β-USi2 (P6/mmm), +3% biaxial strain in the (10-10) plane, other dimensions held
functional: WC
density of states within about 0.2 eV of the Fermi level: 1.857 states/eV per atom
mean Fermi velocity: 1.654 10⁵ m/s
spin polarisation near the Fermi level: 49.30 %
largest spin moment on one atom: 1.483 μB